Compound	Space group	System	Theory	HSE06+G0W0 band gap [eV]	Minimum direct quasiparticle gap within a single spin channel (G_0W_0, HSE06 starting point) [eV]	CBM exchange splitting (G0W0, HSE06 starting point) [eV]	Valence band edge spin splitting (HSE06+G0W0) [eV]
FeAl2VO6	R3	start: HSE06	G₀W₀@HSE06	2.73	2.80	1.89	1.79